Simulation summary

optB86b-vdW predicts that Cu$_3$In$_8$Ir (space group Pm$\bar{3}$m, #221) has a conventional cell volume of 256.1 Å³ and a number of atoms in the cell of 12.